{"formula": "ZnHfN₂(112̄0)", "sg": "P3m1", "xc": "the study of adsorption in HSE06 (starting from r2SCAN+rVV10's structures)", "oxygen adsorption energy calculated with the HSE06 hybrid functional [eV]": 1.45, "sulfur adsorption energy calculated with the HSE06 hybrid functional [eV]": -0.44, "E_ads(O) − E_ads(S) (HSE06) [eV]": 1.89}